DFT (r2SCAN) gives FeCo2Si3 (space group Cmmm) a cell volume of 124.7 Å³ and a number of formula units Z of 2. DFT (PBEsol) predicts that La4O3S3 (space group P2/m, No. 10) has a cell volume (10 atoms) of 211.2 Å³. DFT (PBEsol) predicts that CaCu2O4 (space group Ccce, No. 68) has a cell volume (28 atoms) of 350.0 Å³. DFT (r2SCAN) gives As2ClNdO4 (space group P4/mmm, No. 123) a cell volume of 116.2 Å³ and a number of atoms in the cell of 8.